{"formula": "hexagonal tungsten monocarbide", "sg": "P-6m2", "xc": "DFT-r2SCAN", "magnetic moment [μB per formula unit]": 0.00}
{"formula": "V2Mn3Al", "sg": "P4/mmm", "xc": "PBEsol+SOC", "remark": "doubtful", "net magnetic moment [μB per formula unit]": 2.60}
{"formula": "MnP-type palladium monogermanide", "xc": "DFT-r2SCAN", "total spin moment [μB per formula unit]": 0.00}
{"formula": "Cu3 Mo2 O12 W2 Y1", "sg": "C2/m", "xc": "DFT-HSE06", "remark": "another spin order may be lower", "magnetic moment per formula unit [μB]": 4.58}
{"formula": "H4 N2 Zn1", "sg": "I-42d", "xc": "DFT-HSE06", "net moment [μB/formula unit]": 0.00}
{"formula": "Ca2 In1 Ru1", "sg": "C2/m", "xc": "DFT-r2SCAN", "magnetic moment per formula unit [μB]": 0.00}
{"formula": "Co1 Mn1 Ni14", "sg": "Amm2", "xc": "r2SCAN+rVV10", "net moment [μB/formula unit]": 15.73}
{"formula": "half-Heusler LiMgBi", "sg": "F-43m", "xc": "HSEsol", "net moment per formula unit [μB]": 0.00}
{"formula": "HfIrCoAl", "sg": "I-4m2", "xc": "r2SCAN+rVV10", "remark": "another spin order may be lower", "total magnetic moment [μB per formula unit]": 1.0}
{"formula": "Al2 Ba2 Fe2 H13", "sg": "P312", "xc": "DFT-r2SCAN", "net moment per formula unit [μB]": 0.00}
{"formula": "CoPd2", "sg": "C2/m", "xc": "vdW-DF2", "net magnetic moment per f.u. [μB]": 2.54}
{"formula": "B4 Mg1 Os3", "sg": "Cmcm", "xc": "DFT-r2SCAN", "magnetic moment per formula unit [μB]": 0.00}
{"formula": "Ga1 La4 Te3", "sg": "Pm-3m", "xc": "r2SCAN+rVV10", "magnetic moment [μB per formula unit]": 0.00}
{"formula": "As1 Gd1 Hg1 O1", "sg": "P4/nmm", "xc": "DFT-PBEsol", "remark": "another spin order may be lower", "magnetic moment [μB/formula unit]": 7.0}
{"formula": "Ba4 Co2 N4 Sr1", "sg": "P21/c", "xc": "DFT-r2SCAN", "magnetic moment [μB/formula unit]": 4.00}
{"formula": "Fe3 La1 O9 Sr2", "sg": "P-3m1", "xc": "HSE12s", "remark": "other calculations of this phase find no net moment", "total magnetic moment [μB/formula unit]": 13.00}
{"formula": "Co1 Cu3 Ni1 Pt3", "sg": "C2", "xc": "DFT-HSE06", "remark": "another spin order may be lower", "total magnetic moment per formula unit [μB]": 3.88}
{"formula": "As1 La2 Pt8", "sg": "P4/mmm", "xc": "DFT-r2SCAN", "total spin moment per formula unit [μB]": 0.00}
{"formula": "Ca3 Cl2 Fe2 O4", "sg": "I4/mmm", "xc": "DFT-HSE06", "remark": "another spin order may be lower", "total magnetic moment per formula unit [μB]": 8.00}
{"formula": "Ba10 O20 Ru4 Ti1", "sg": "Fmm2", "xc": "DFT-r2SCAN", "magnetic moment per formula unit [μB]": 8.20}
{"formula": "CoAlF6", "sg": "R-3", "xc": "DFT-HSE06", "remark": "another spin order may be lower", "total spin moment [μB per formula unit]": 4.0}
{"formula": "Fe3 P1 W2", "sg": "P63/mmc", "xc": "DFT-r2SCAN", "total magnetic moment [μB per formula unit]": 0.00}
{"formula": "Fe2 La7 Zn1", "sg": "P4/mbm", "xc": "DFT-r2SCAN", "total spin moment [μB per formula unit]": 0.00}
{"formula": "La1 Na2 Nb1 O5", "sg": "P4/nmm", "xc": "DFT-r2SCAN", "net moment [μB/formula unit]": 0.00}
{"formula": "AgSmSe2", "sg": "R-3m", "xc": "mBEEF", "remark": "other calculations of this phase find no net moment", "net moment per formula unit [μB]": 5.0}
{"formula": "B1 Be1 F1 H4", "sg": "Cmc21", "xc": "r2SCAN+rVV10", "total magnetic moment [μB per formula unit]": 0.00}
{"formula": "Cs3 H4 I4 Rb5 S4", "sg": "R3m", "xc": "r2SCAN+rVV10", "net magnetic moment per f.u. [μB]": 0.00}
{"formula": "CrB-type YCo", "sg": "Cmcm", "xc": "DFT-r2SCAN", "remark": "other calculations of this phase find no net moment", "magnetic moment [μB per formula unit]": 0.55}
{"formula": "O7 Ta10 V2", "sg": "Cmmm", "xc": "DFT-PBE", "magnetic moment per formula unit [μB]": 0.00}
{"formula": "Hf3 Ir6 Mg2 Mn1", "sg": "Immm", "xc": "HSEsol", "remark": "another spin order may be lower", "net moment [μB/formula unit]": 5.00}
{"formula": "As5 Ru7 Sc4 Si1", "sg": "P4/nmm", "xc": "DFT-r2SCAN", "magnetic moment [μB per formula unit]": 0.00}
{"formula": "CdI2-type manganese diiodide", "xc": "LDA+U", "remark": "not the ground state", "total spin moment [μB per formula unit]": 5.00}